| compound | space group | system | theory | remark | result |
|---|---|---|---|---|---|
| trigonal Hf2N2S (01-11)/hexagonal MoTe2 (0001) stack, coincidence cell 2 | - | - | r2SCAN+rVV10 | - | interface separation energy 0.362 J/m^2; shortest interatomic distance across the interface 3.18 angstrom; interface dipole potential step ΔV 0.178 eV |
| orthorhombic silver sulphate | Fddd | - | DFT-HSE06 | - | calculated smallest direct band-gap energy E_g,dir 3.30 eV |
| AlN8Ti7 | Fm-3m | dilute limit of P doping | DFT-r2SCAN | it replaces N; with a chemical potential of -2.84 eV for the replaced atom | enthalpy of solution from the pure element 1.74 eV |
| C23H27N3O3S | P1 | - | r2SCAN+rVV10 | - | conduction-band effective mass 18° off the ac-plane normal 0.49 m0; electron effective mass at 3° from the a axis 4.9 m0 |
| CuGaZr | F-43m | (110) facet, 8.4 Å thick | DFT-r2SCAN | - | work function Φ 3.94 eV |
| AgBrGaI3 | P1 | - | DFT-HSE06 | - | calculated smallest direct band-gap energy E_g,dir 3.49 eV; calculated band-gap energy (incl. SOC) 3.19 eV; calculated smallest same-k valence-to-conduction gap with SOC 3.19 eV |
| As2LaTi | R-3m | - | DFT-r2SCAN | - | La 5d electron count per atom (filled states) 2.1; La 4f electron count per atom (filled states) 0.2; barycentre of the filled part of the La 4f band referenced to the Fermi energy -1.91 eV; Ti 3d electron count per atom (filled states) 2.7; barycentre of the filled part of the Ti 3d band referenced to the Fermi energy -2.29 eV; As 4s electron count per atom (filled states) 1.5 |
| Hf3NbFe8 | R3m | - | DFT-r2SCAN | - | plasma energy 3.36 eV; r.m.s. Fermi speed 3.34 ×10⁵ m/s; ρ_0 × λ 15.3 ×10⁻¹⁶ Ω m²; smallest intraband plasma frequency 3.23 eV; maximum Drude plasma frequency 3.43 eV; product of bulk resistivity and mean free path (ρ_0λ) along the optimal axis 14.8 ×10⁻¹⁶ Ω m² |